Computed values

Calculations on P-6m2 MoP(10-11) on I4/mmm Pt2Si(112) with r2SCAN+rVV10 yield a W_sep of 3.29 J/m2, a minimum distance across the interface d_min of 2.39 angstrom and a work function difference (MoP minus Pt2Si) of -1.02 eV.

With r2SCAN+rVV10, we obtain for Fm-3m PbSe(110) on R-3m TlBiS2(10-14) a W_sep of 0.50 J/m2, a minimum distance across the interface d_min of 2.88 angstrom and an interface dipole Δ of 0.22 eV.